{"formula": "rock-salt BaTe", "sg": "Fm-3m", "xc": "r2SCAN", "cell volume V [Å³]": 352.2, "number of formula units Z": 4}
{"formula": "Ca3Mn2NiSi3", "sg": "P4/nmm", "xc": "r2SCAN", "cell volume V [Å³]": 358.2, "number of atoms in the cell": 18, "volume per atom [Å³]": 19.90}
{"formula": "spinel CuGa2O4", "sg": "Fd-3m", "xc": "PBEsol", "cell volume V [Å³]": 578.5, "number of atoms in the cell": 56, "volume per atom [Å³]": 10.33}
{"formula": "Ba3Cr2O8", "sg": "R-3m", "xc": "r2SCAN", "cell volume V (hexagonal axes) [Å³]": 610.7, "number of formula units Z": 3}
{"formula": "RbKH2I4", "sg": "I422", "xc": "PBEsol", "cell volume V [Å³]": 1680, "number of formula units Z": 6}
{"formula": "K4Na4AsPCl2", "sg": "Pm", "xc": "WC", "cell volume V [Å³]": 344.0, "number of atoms in the cell": 12}
{"formula": "K2NaCuF6", "sg": "Fm-3m", "xc": "r2SCAN", "cell volume V [Å³]": 548.8, "number of atoms in the cell": 40}
{"formula": "Pt9Al2Ga", "sg": "P-3m1", "xc": "HSE06", "cell volume V (Z = 1) [Å³]": 176.0}